Calculated properties

Task: estimate the r²SCAN on a learned potential's paths result for F hopping between interstitial positions in magnesium fluoride (I4<sub>1</sub>/amd, #141) (ion charge: -1, path: the easiest that leads in all three directions).
Answer: 3D migration barrier 0.08 eV

Q: What does r²SCAN+rVV10 on a learned potential's paths give for La vacancy hopping in La<sub>2</sub>SbTe (P4/mmm, #123) (path: the easiest that leads in all three directions)?
A: The 3D migration barrier is 3.00 eV.